A substitutional fluorine impurity at the sulfur site in Ag2CdSiSe2S2 (C2) was studied in r²SCAN with HSE06 band edges, where its transition level above valence band (+1/-1) equals 1.26 eV and its transition level below conduction band (+1/-1) equals 0.46 eV.
Interstitial O in gamma-BiB3O6 (P21/c) was studied in HSE06 (remark: further charges may be stable), where its transition level above valence band (+1/0) equals 0.80 eV, its transition level below conduction band (+1/0) equals 4.13 eV, its transition level above valence band (0/-2) equals 3.00 eV and its transition level below conduction band (0/-2) equals 1.94 eV.
A substitutional silicon impurity at the aluminum site in Cs2LiAl3F12 (R-3m) was studied in r²SCAN with HSE06 band edges, where its transition level above valence band (+1/-1) equals 7.58 eV and its transition level below conduction band (+1/-1) equals 2.03 eV.
Within HSE06, a substitutional antimony impurity at the tellurium site in smirnite (Bi2O2(TeO3)) is found to have a transition level above valence band (+1/-1) of 1.16 eV and a transition level below conduction band (+1/-1) of 1.98 eV.
Within r²SCAN with HSE06 band edges, a vacant selenium site in ordered ZnSe0.5S0.5 (P3m1) is found to have a transition level above valence band (+2/0) of 1.11 eV, a transition level below conduction band (+2/0) of 1.54 eV, a transition level above valence band (0/-2) of 2.48 eV and a transition level below conduction band (0/-2) of 0.18 eV.
A hydrogen interstitial defect in K3(CO3)F (R-3c) was studied in HSE06, where its transition level above valence band (+1/-1) equals 3.35 eV and its transition level below conduction band (+1/-1) equals 2.52 eV.
Within r2SCAN, Zn on Si's site next to interstitial Li in diamond cubic Si (Fd-3m) is found to have a transition level above valence band (0/-1) of 0.12 eV.
Within HSE06, a substitutional nitrogen impurity at the oxygen site in Ba2ZnMoO6 (Fm-3m) is found to have a transition level above valence band (+3/+2) of 1.42 eV and a transition level below conduction band (+3/+2) of 2.21 eV.
Within PBE0, a substitutional fluorine impurity at the oxygen site neighboring a substitutional magnesium impurity at the silicon site in quartz (silicon(IV) oxide) (P3_221) (remark: F_O–Mg_Si(-3) may not be converged; at or just beyond a band edge in HSE06) is found to have a transition level above valence band (-1/-3) of 8.20 eV and a transition level below conduction band (-1/-3) of 0.35 eV.
Cd vacancy in MgCdO2 (Cm) (site 2a at 0.51 0 0.51) was studied in HSE06, where its transition level above valence band (-1/-2) equals 1.60 eV and its transition level below conduction band (-1/-2) equals 0.82 eV.
N on O's site in Ba4Ga2O7 (P21/c) (site 2a at 0 0 0) was studied in HSE06, where its transition level above valence band (+3/+2) equals 1.11 eV, its transition level below conduction band (+3/+2) equals 3.93 eV, its transition level above valence band (0/-1) equals 2.04 eV and its transition level below conduction band (0/-1) equals 3.01 eV.
Within HSE06, a vacant germanium site in Ag4HgGe2S7 (Cc) (site 4a at 0.35 0.33 0.78) (remark: further charges may be stable) is found to have a transition level above valence band (0/-2) of 1.15 eV.